Computed values

* InGaAs₂ (Cm, no. 8), on the lattice of InGaSb2: DFT (PBEsol) (remark: without LO-TO splitting) top zone-centre optical mode 186 1/cm
* NaSrFeF₆ (P2₁2₁2₁, no. 19): r2SCAN+U (remark: without LO-TO splitting) top zone-centre optical mode 536 1/cm
* IrInGa (Pnma, no. 62): r2SCAN meta-GGA shortest Ir–Ga distance 2.52 Å, shortest Ir–In distance 2.79 Å
* Mg₂Si₂As₃P (C2, no. 5), substitutional Al impurity at the Mg site (AlMg), in the growth that favours it most: r2SCAN with HSE06 band edges formation energy in the +1 charge state with the Fermi level at the valence band maximum -0.50 eV, formation energy in the 0 charge state with the Fermi level at the valence band maximum 1.30 eV, formation energy in the -1 charge state with the Fermi level at the valence band maximum 3.71 eV